First-principles data

When hexagonal Li2PbSi in P63/mmc, hexagonal is calculated with CHGNet 0.3.0 (machine-learned potential), the cell volume V is 171.6 Å³ and the number of atoms in the cell is 8.
When monoclinic SnI2O6F2 in P21, monoclinic is calculated with CHGNet 0.3.0+D3(BJ) (machine-learned potential), the cell volume V (Z = 2) is 325.9 Å³ and the volume per atom is 14.81 Å³.
We ran DFT (PBEsol) on orthorhombic Lu4FeCo3C4 in Pmmm, orthorhombic and found that its cell volume V (Z = 1) is 165.4 Å³.
We ran r2SCAN+rVV10 on trigonal NbSSe in P3m1, trigonal and found that its cell volume V is 253.2 Å³, its number of atoms in the cell is 12 and its volume per atom is 21.10 Å³.